First-principles data

compound, symmetry, case, functional, result
orthorhombic BPSe4, "P222, No. 16", -, r2SCAN+rVV10 shifted to the HSE06 gap, calculated absorption edge offset above E_g 0.31 eV; direct absorption onset at α = 10 μm⁻¹ 2.71 eV; absorption coefficient at 589 nm from direct transitions 0.00 per μm; ideal PCE at 0.5 μm absorber thickness (direct transitions only) 13.4 %
BaMn(SO4)2, R-3, at 600 K, r2SCAN+U, "κ_L,a 1.3 W/(m·K); lattice thermal conductivity along [010] 1.3 W/(m·K); κ_L,c 1.0 W/(m·K)"